Calculated properties

Crystal, Symmetry, Theory, Volume of the conventional unit cell [Å³], Number of formula units Z
Zn2Mg2SeTe3, P-4m2, r2SCAN+rVV10, 232.5, 1
TaNb2N3, Cm, DFT-r2SCAN, 260.2, 4